DFT results

formula; space group; theory; remark; formation energy [eV per atom]; measured
BaPbF4; R-3m; HSE06; -; -3.21; -
La2MoO6; I-42m; r2SCAN+D4; -; -3.13; -
K3Fe2Cl9; C2; r2SCAN+U+rVV10; -; -1.60; -
BeSbF5; P1; r2SCAN+rVV10; -; -2.92; -
LiPt2In; P4/mmm; PBEsol; -; -0.59; -
SnSO4; C2; PBE; -; -1.36; SnSO4 (Pnma): formation enthalpy = -887 kJ/mol
BaSrMg2S4; Cm; r2SCAN+rVV10; -; -2.03; -
Li8Tc6O25; P1; r2SCAN; -; -1.79; -
InF3; R-3c; r2SCAN; -; -2.80; formation enthalpy = -1189 kJ/mol
cubic perovskite CsEuCl3; -; r2SCAN+rVV10; -; -2.62; -
Be2(SO4)F2; C2; PBE; -; -2.28; -
Cs2RbHgF5; P4mm; r2SCAN; -; -2.48; -
BAsO3; Cc; r2SCAN; -; -1.86; -
SrPd3Ga2; P6/mmm; PBEsol; -; -0.80; -
Ir2CuAl; P4/mmm; PBEsol; -; -0.35; -
LuTe; P-6m2; r2SCAN+rVV10; -; -1.32; -
L11 AgSbTe2; -; HSE06+D3; -; -0.12; AgSbTe2 (Fm-3m): formation enthalpy = -44.5 kJ/mol (298 K, EMF)
La2SbCl2; P-3m1; r2SCAN+rVV10; -; -2.14; -
La3Ac2Sb3As; P6_3/mcm; r2SCAN; -; -1.36; -
theta-Al2O3; C2/m; LDA; doubtful: it includes the strain energy of another functional's geometry; -3.40; Al2O3 (phase not stated): formation enthalpy = -1676 kJ/mol (298.15 K)
Ni3Zn; I4/mmm; r2SCAN; -; -0.11; -
KFe2(PO4)2; R-3; r2SCAN; -; -2.16; -
AgIn3Te5; C222; r2SCAN; -; -0.42; -
AgAuS; Pnma; r2SCAN+rVV10; -; -0.10; -
Sr2CoO2Cl2; I4/mmm; r2SCAN+U+rVV10; -; -2.52; -
LiNbN2; I4_1/amd; r2SCAN; -; -1.13; -
ThPtGe; F-43m; r2SCAN; -; -1.08; -
Au5Ga; P63/mcm; r2SCAN; -; -0.03; -
KCrF4; P4/mmm; r2SCAN+U; -; -3.06; -
Mg3N; P6322; PBE; doubtful: it includes the strain energy of another functional's geometry; -0.24; -
BaCrF4; Cmc2_1; r2SCAN+U; -; -3.44; -
NbWGeSi3; Cm; r2SCAN; -; -0.29; -